Calculated properties

formula & case & functional & remark & result \\
\hline
Pt in place of Ni at the interface of NiSi2(111) on Si(111), type A & 1.95×10¹⁴ per cm² & r²SCAN & an idealized interface; this method failed its lab check & segregation energy (from the interior of NiSi2) -0.25 eV; shift of the electron barrier (doped less clean) -0.02 eV \\
Mg in place of Ge or Si at the interface of Si0.5Ge0.5 on Si(110) & 1.19×10¹⁴ per cm² & HSE06 & another sort of site lies lower; the alloy is an ordered stand-in & segregation energy (from the interior of Si) -0.52 eV; segregation energy (from the interior of Si0.5Ge0.5) 0.02 eV; partition energy (inside Si0.5Ge0.5 less inside Si) -0.54 eV \\
O as an interstitial at the interface of Ge on Si(001) & 1.69×10¹⁴ per cm² & r²SCAN & a nearly equal site gives another shift & segregation energy (from the interior of Si) -0.06 eV; segregation energy (from the interior of Ge) -1.67 eV; partition energy (inside Ge less inside Si) 1.60 eV; shift of the band offsets (Ge less Si) 0.05 eV \\